DFT results

formula  symmetry  theory  remark  result  expt.
KTl2HoCl6  No. 148  r2SCAN+rVV10  4f levels left out  E_above_hull 36 meV/atom; mass density 4.39 g cm⁻³; formation enthalpy with spin-orbit coupling -2.009 eV per atom  -
PdSe2Cl6  No. 15  r2SCAN+rVV10  -  E_above_hull 11 meV/atom; cohesive energy Ec 2.50 eV per atom; mass density 3.35 g cm⁻³  -
BaPm2F8  No. 12  r2SCAN  4f levels left out  E_above_hull 7 meV/atom; mass density 5.83 g cm⁻³  -
potassium triiodomercurate  No. 33  r2SCAN+rVV10  -  E_above_hull 1 meV/atom; cohesive energy Ec 2.08 eV per atom; mass density 5.08 g cm⁻³; formation enthalpy with spin-orbit coupling -0.875 eV per atom  -
K2CaUS4  P2/m  r2SCAN+rVV10  -  E_above_hull 0.0 meV/atom; cohesive energy Ec 4.73 eV per atom; mass density 3.83 g cm⁻³  -
Cs3Yb(SO4)3  No. 9  r2SCAN  -  E_above_hull 0.0 meV/atom; cohesive energy Ec 4.60 eV per atom; mass density 3.97 g cm⁻³; formation enthalpy with spin-orbit coupling -2.129 eV per atom  Cs3Yb(SO4)3 (rhombohedral, R3c): density = 4.04 g/cm³ (pycnometry)
YFeW2O8  No. 2  r2SCAN+U  -  E_above_hull 32 meV/atom; mass density 7.37 g cm⁻³  -
K3ErSb2O6  No. 164  r2SCAN  4f levels left out  E_above_hull 0.0 meV/atom; mass density 4.68 g cm⁻³; formation enthalpy with spin-orbit coupling -2.191 eV per atom  -
K2Fe(CO3)2  No. 12  r2SCAN+U  -  E_above_hull 0.0 meV/atom; mass density 3.14 g cm⁻³  -
SrCa2BiP  No. 123  r2SCAN+rVV10  -  E_above_hull 103 meV/atom; cohesive energy Ec 3.62 eV per atom; mass density 4.06 g cm⁻³; formation enthalpy with spin-orbit coupling -1.110 eV per atom  -
Mg2ICl3  No. 164  r2SCAN+rVV10  -  E_above_hull 25 meV/atom; cohesive energy Ec 3.46 eV per atom; mass density 3.01 g cm⁻³; formation enthalpy with spin-orbit coupling -1.947 eV per atom  -
manganese disulfide  No. 12  r2SCAN+rVV10  -  E_above_hull 0.0 meV/atom; cohesive energy Ec 4.00 eV per atom; mass density 3.57 g cm⁻³  MnS2 (hauerite, Pa-3): density = 3.46 g/cm³ (from specific gravity)
Cs2Hg2PtBr8  C2/m  r2SCAN+rVV10  -  E_above_hull 21 meV/atom; cohesive energy Ec 2.61 eV per atom; mass density 5.79 g cm⁻³; formation enthalpy with spin-orbit coupling -0.979 eV per atom  -
CdGa4Sb4S  No. 160  r2SCAN+rVV10  -  E_above_hull 8 meV/atom; cohesive energy Ec 3.09 eV per atom; mass density 5.44 g cm⁻³; formation enthalpy with spin-orbit coupling -0.313 eV per atom  -
Tb4OsBr4  No. 15  r2SCAN+rVV10  4f levels left out  E_above_hull 0.0 meV/atom; mass density 7.44 g cm⁻³; formation enthalpy with spin-orbit coupling -1.487 eV per atom  -
UO2Br2·3H2O  P21/c  r2SCAN+rVV10  -  E_above_hull 0.0 meV/atom; cohesive energy Ec 4.21 eV per atom; mass density 4.13 g cm⁻³; formation enthalpy with spin-orbit coupling -1.558 eV per atom  UO2Br2(H2O)3 (phase not stated): formation enthalpy = -2058 kJ/mol (298.15 K, solution calorimetry)
Fe4O3F5  Cm  r2SCAN+U  -  E_above_hull 44 meV/atom; mass density 4.51 g cm⁻³  -
CsCrP2O2Se4S  No. 5  r2SCAN+rVV10  -  E_above_hull 377 meV/atom; cohesive energy Ec 3.60 eV per atom; mass density 3.92 g cm⁻³  -
BaLa2Ge2S8  Cc  r2SCAN+rVV10  -  E_above_hull 0.0 meV/atom; cohesive energy Ec 4.96 eV per atom; mass density 4.05 g cm⁻³  -
Rb2MnZr2Se6  No. 12  r2SCAN+rVV10  -  E_above_hull 0.0 meV/atom; cohesive energy Ec 4.50 eV per atom; mass density 4.62 g cm⁻³  -
scheelite-type lithium yttrium molybdate  No. 82  r2SCAN  -  E_above_hull 4 meV/atom; cohesive energy Ec 5.91 eV per atom; mass density 4.73 g cm⁻³  LiYMo2O8 (scheelite, I41/a): density = 4.67 g/cm³ (single crystal)
NaInF4  No. 144  r2SCAN  -  E_above_hull 0.0 meV/atom; cohesive energy Ec 4.07 eV per atom; mass density 4.54 g cm⁻³  -
BiPdCl6  No. 12  r2SCAN+rVV10  -  E_above_hull 106 meV/atom; cohesive energy Ec 2.70 eV per atom; mass density 3.75 g cm⁻³; formation enthalpy with spin-orbit coupling -0.787 eV per atom  -
LiBa3RuIrO9  No. 186  r2SCAN  -  E_above_hull 0.0 meV/atom; cohesive energy Ec 5.21 eV per atom; mass density 6.87 g cm⁻³; formation enthalpy with spin-orbit coupling -2.106 eV per atom  -
YZr5Si5O20(PO4)  No. 21  r2SCAN  -  E_above_hull 18 meV/atom; cohesive energy Ec 6.93 eV per atom; mass density 4.56 g cm⁻³  -
K6PbI8  No. 225  r2SCAN+rVV10  -  E_above_hull 6 meV/atom; cohesive energy Ec 2.85 eV per atom; mass density 3.57 g cm⁻³; formation enthalpy with spin-orbit coupling -1.467 eV per atom  -
TbTmCF2  No. 156  r2SCAN  4f levels left out  E_above_hull 4 meV/atom; mass density 8.77 g cm⁻³  -
Pb2Np3S8  No. 12  r2SCAN+rVV10  -  E_above_hull 95 meV/atom; cohesive energy Ec 4.90 eV per atom; mass density 6.25 g cm⁻³; formation enthalpy with spin-orbit coupling -1.349 eV per atom  -
KLa9Si6O26  P3  r2SCAN  -  E_above_hull 0.0 meV/atom; cohesive energy Ec 6.81 eV per atom; mass density 5.24 g cm⁻³  -
Ca3Fe2W2O12  No. 6  r2SCAN+U  -  E_above_hull 70 meV/atom; mass density 5.79 g cm⁻³  -
Rb3NpPu3Te8  No. 166  r2SCAN+rVV10  -  E_above_hull 37 meV/atom; cohesive energy Ec 3.94 eV per atom; mass density 6.13 g cm⁻³  -
C14H10CdN2O5  No. 13  r2SCAN+rVV10  -  E_above_hull 224 meV/atom; cohesive energy Ec 5.20 eV per atom; mass density 2.12 g cm⁻³  -